Calculated properties

Within r2SCAN, barium magnesium ruthenium oxide (Ba<sub>3</sub>MgRu<sub>2</sub>O<sub>9</sub>) in P6<sub>3</sub>/mmc is found to have a distance to the next valence band of its spin of 0.00 eV.
Within r2SCAN, lanthanum neptunium nitride (La<sub>2</sub>NpN<sub>4</sub>) in Pbam is found to have a distance to the next valence band of its spin of 0.00 eV.
Within r2SCAN, α-MnTe in P63/mmc is found to have a distance to the next valence band of its spin of 0.00 eV.
Within r2SCAN, MnSiPO in Pmc2<sub>1</sub> is found to have a distance to the next valence band of its spin of 0.51 eV.